DFT results

We ran G₀W₀@r2SCAN on LiFeSi2O6 (C2) (start: r²SCAN) and found that its band gap by G0W0 from r2SCAN is 5.40 eV, its least direct gap within one spin by G0W0 from r2SCAN is 5.43 eV, its splitting of the conduction edge between the spins by G0W0 from r2SCAN is 0.00 eV and its splitting of the valence edge between the spins by G0W0 from r2SCAN is 0.00 eV.